| compound | space group | theory | result |
|---|---|---|---|
| Rb$_4$BrF$_3$ | No. 221 | revPBE | unit cell volume (8 atoms) 245.8 Å³ |
| MgP2O6 | P43212 | r²SCAN | unit cell volume 496.1 Å³; number of atoms in the cell 36; volume per atom 13.78 Å³ |
| WC-type tantalum(IV) carbide | - | PBE | volume of the conventional unit cell (Z = 1) 23.26 Å³ |
| Ni$_4$ReY | No. 216 | PBEsol | volume of the conventional unit cell 316.1 Å³; number of atoms in the cell 24; volume per atom 13.17 Å³ |
| GeSi7 | R3m | HSE06 | conventional cell volume (hexagonal axes) 490.1 Å³; number of formula units Z 3 |
| Lu2ZrO5 | P-1 | r²SCAN | volume of the conventional unit cell 418.6 Å³; number of atoms in the cell 32; volume per atom 13.08 Å³ |
| Al$_7$AgLa$_2$ | No. 99 | r²SCAN | cell volume 211.4 Å³; number of formula units Z 1 |
| LiN$_2$HO$_6$ | No. 15 | r²SCAN | unit-cell volume (Z = 4) 435.6 Å³ |